HSE06 gives ordered BaI<sub>1.5</sub>Br<sub>0.5</sub> (space group No. 12) a theoretical band-gap energy of 4.81 eV. r2SCAN gives anhydrite III (CaSO<sub>4</sub>) (space group No. 181) an rms vibrational amplitude of calcium along a single axis at T = 298 K of 0.092 angstrom, an rms vibrational amplitude of sulfur along a single axis at T = 298 K of 0.087 angstrom and an rms vibrational amplitude of oxygen along a single axis at T = 298 K of 0.115 angstrom.